| formula | symmetry | theory | result |
|---|---|---|---|
| Zr2VGa2 | P4/mbm | DFT-r2SCAN | occupation n_4d per Zr atom 3.1; occupied Zr 4d band center relative to the Fermi level -1.91 eV; occupation n_3d per V atom 3.7; occupied V 3d band center relative to the Fermi level -1.57 eV; occupation n_4s per Ga atom 1.1; occupied Ga 4s band center relative to the Fermi level -6.87 eV |
| C₂H₉N₅O₇ | P-1 | r²SCAN+rVV10 | occupation n_2p per N atom 2.8; mean energy of the filled nitrogen 2p states measured from the valence band edge -7.44 eV |
| Pd₉ZnSb₂ | P4/mmm | DFT-r2SCAN | occupation n_4d per Pd atom 9.4; occupied Pd 4d band center relative to the Fermi level -2.72 eV; occupation n_3d per Zn atom 10; occupied Zn 3d band center relative to the Fermi level -6.87 eV; occupation n_5s per Sb atom 1.6; occupied Sb 5s band center relative to the Fermi level -9.78 eV |
| AgCoPO₄ | P-1 | r²SCAN+U | occupation n_2p per O atom 5.1; mean energy of the filled oxygen 2p states measured from the valence band edge -4.20 eV |
| C₃₄H₂₈S₂ | P-1 | r²SCAN+rVV10 | occupation n_2p per C atom 3.1; mean energy of the filled carbon 2p states measured from the valence band edge -5.85 eV; occupation n_1s per H atom 0.7; mean energy of the filled hydrogen 1s states measured from the valence band edge -5.94 eV; occupation n_3p per S atom 3.9; mean energy of the filled sulfur 3p states measured from the valence band edge -4.44 eV |
| Au₆ZnSb | P4/mmm | DFT-r2SCAN | occupation n_5d per Au atom 9.8; occupied Au 5d band center relative to the Fermi level -4.53 eV; occupation n_3d per Zn atom 10; occupied Zn 3d band center relative to the Fermi level -7.80 eV; occupation n_5s per Sb atom 1.9; occupied Sb 5s band center relative to the Fermi level -9.33 eV |
| KAs₂Se₄ | P-1 | r²SCAN+rVV10 | occupation n_3p per K atom 6.0; mean energy of the filled potassium 3p states measured from the valence band edge -13.73 eV; occupation n_4s per As atom 1.8; mean energy of the filled arsenic 4s states measured from the valence band edge -10.37 eV; occupation n_4p per As atom 2.8; occupation n_4p per Se atom 4.4 |
| CuAu₆In | Amm2 | DFT-r2SCAN | occupation n_5p per In atom 2.5; occupied In 5p band center relative to the Fermi level -4.32 eV |